Q: What does an independent-particle absorption spectrum (r2SCAN, shifted to HSE06's gap) give for BaClN3 (P21/m) (gap: HSE06, wavelength: 589, thickness: 500)?
A: The calculated height of the onset of absorption above the band gap is 0.18 eV, the spread of the onset of absorption between polarisations is 0.44 eV, the absorption coefficient at 589 nm is 0.00 per μm, the limiting solar efficiency of a film 500 nm thick is 0.0 %, the refractive index at 589 nm is 1.89 and the birefringence at 589 nm is 0.591.